DFT results

Compound  Space group  Method  Result
InIrLi2  I4/mmm  LDA  volume of the unit cell (Z = 2) 114.2 Å³; volume per atom 14.28 Å³
Sr₂YScAg₄Zn₄  C2/m  r2SCAN  volume of the unit cell (Z = 2) 547.6 Å³
Nb₁₀CoRh  C2/m  r2SCAN  volume of the unit cell 406.3 Å³; number of formula units Z 2
NbMoSe₃Te  P3m1  rev-vdW-DF2  volume of the unit cell (6 atoms) 134.4 Å³